Computed values

Task: estimate the DFT (PBEsol) result for HgNi4Ge (P-6m2, No. 187).
Answer: unit cell volume (6 atoms) 75.45 Å³ and volume per atom 12.57 Å³